Computed values

| Formula | Symmetry | System | Theory | Remark | Result |
|---|---|---|---|---|---|
| Hf3Rh2Cu | P4/mmm | - | optB86b-vdW | - | N(E) within ~0.2 eV of E_F 0.731 states/eV per atom |
| Sc2CoGe3 | Cm, No. 8 | - | r²SCAN | - | ħω_p 2.95 eV; Fermi velocity v_F (rms) 3.43 ×10⁵ m/s; product of resistivity and mean free path 20.3 ×10⁻¹⁶ Ω m²; smallest principal plasma frequency 2.40 eV; maximum plasma frequency 3.24 eV; ρλ product along the best axis 17.3 ×10⁻¹⁶ Ω m² |
| ordered MgSiAs1.5P0.5 | C2, No. 5 | - | HSE06+SOC | - | Seebeck coefficient α (undoped, direction of maximum σ, T = 900 K) -318 μV K⁻¹; 900 K undoped thermopower along the axis of second-highest σ -405 μV K⁻¹; thermopower S at 900 K (undoped, direction of third-highest electrical conductivity) -385 μV K⁻¹ |
| Ba8Sb5I | I-4, No. 82 | 121Sb Mössbauer spectrum | r2SCAN+rVV10 | - | average isomer shift relative to InSb 1.17 mm/s |
| LaAuAl | Imm2, No. 44 | neutral lanthanum-on-gold antisite defect (LaAu), 24-atom cell, μ_i = μ_i(pure element) | r²SCAN | - | formation enthalpy 2.75 eV |
| Sr7MgSi4 | P-43m, No. 215 | - | PBEsol+D3(BJ) | doubtful: it includes the strain energy of another functional's geometry | Mg2Si–Sr2Si mixing energy (Fm-3m endmembers as reference) 33.73 meV/atom |
| NpAl2 | Fd-3m | - | r²SCAN | - | real part of the dielectric function at 633 nm -3.3; imaginary part of the dielectric function at 633 nm 24 |
| MgGeN2 | Cm, No. 8 | vacant germanium site (VGe), 2a site at x = 0.75, y = 0, z = 0.27, in equilibrium with the competing phases the host would decompose into | r2SCAN with HSE06 band edges | further charges may be stable | defect formation energy ΔH_D,q (q = -4, E_F = E_V) 15.88 eV |